Simulation summary

Within DFT (r2SCAN), Au₆GaSn (space group R3̄) is found to have a states at the Fermi level of 0.22 per eV per atom.

Lu₂O₂S (space group P3̄m1) was studied in DFT (r2SCAN), where its electron mass (in the ab plane) equals 0.62 m_e and its electron mass (along c) equals 0.78 m_e.

Within r2SCAN+rVV10, BaSe₂ (space group C2/c) is found to have an electron effective mass of 0.30 m_e.

Nb₁₁Ge₄ (space group C2/m) (spin-restricted) was studied in DFT (r2SCAN), where its volume equals 17.4 Å³/atom.

The (110) surface plane of Hg₂CdZnS₄ (space group I4̄2m) (outermost layer CdZnS₂, subsurface S, from the bulk band edges) was studied in DFT (r2SCAN), where its surface ionization energy equals 5.90 eV.

Ag₂Cr₂TiSe₆ (space group P3̄1m) was studied in r2SCAN shifted to the HSE06 gap, where its computed onset above band gap equals 0.33 eV, its onset of direct absorption at 10 per μm equals 1.45 eV, its direct absorption at 589 nm equals 38 per μm and its efficiency of an ideal solar cell 0.5 μm thick by direct absorption equals 22.9 %.

Within DFT (r2SCAN), Ni substituting for Sn in 2H-SnS2 (space group P-3m1) (1 in 9) (remark: doubtful: it includes the strain energy of another functional's geometry) is found to have a substitution energy of 1.11 eV.

Within DFT (r2SCAN), V (space group Pmma) is found to have an electrons per atom (filled shells, V 3d) of 4.0 and a band centre from the Fermi level (filled shells, V 3d) of -1.47 eV.

Within DFT (r2SCAN), BaMnF₆ (space group R3̄m) is found to have a bulk modulus of 60 GPa.

Within r2SCAN with HSE06 band edges, an O vacancy in SrSiO₃ (space group P1̄) (site multiplicity 2, Wyckoff letter i, coordinates 0.43, 0.37, 0.4) (remark: further charges may be stable) is found to have a transition level above valence band (+2/0) of 2.98 eV and a transition level below conduction band (+2/0) of 3.21 eV.

hexagonal Co(0001) on top of ZnGeO₃(0001) was studied in r2SCAN+rVV10 (remark: this method failed a lab check: work of separation), where its work of separation equals 1.17 J/m².

SrCaO2 (space group P4/mmm) (at 8 GPa) was studied in DFT (r2SCAN), where its lowest optical phonon at the zone centre (negative if imaginary) equals 152.8 cm⁻¹, its mean lattice thermal conductivity at 300 K equals 16.46 W/(m K), its lattice thermal conductivity across the c axis at 300 K equals 17.40 W/(m K), its lattice thermal conductivity along the c axis at 300 K equals 14.59 W/(m K) and its mean lattice thermal conductivity at 300 K with a single isotope of each element equals 16.68 W/(m K).

A N vacancy in GaAlN₂ (space group P3m1) (Wyck. 1b, frac. coords. 1/3 2/3 0.87) was studied in DD-RSH-CAM, where its transition level above valence band (+3/+2) equals 0.93 eV, its transition level below conduction band (+3/+2) equals 3.94 eV, its transition level above valence band (+2/+1) equals 0.94 eV, its transition level below conduction band (+2/+1) equals 3.94 eV, its transition level above valence band (+1/0) equals 4.17 eV and its transition level below conduction band (+1/0) equals 0.71 eV.

Within r2SCAN+rVV10, Pm-3m ScAl3(100) on I41/amd ZrSiO4(110) is found to have a shortest distance across of 1.82 Å and an interface dipole of 0.24 eV.

The (0001) surface plane of Ta₃NbS₆ (space group P6₃22) was studied in r2SCAN+rVV10, where its work function equals 3.59 eV.

V₆WSi (space group Pm3̄) was studied in hybrid DFT (HSE06), where its formation energy equals -0.26 eV/atom.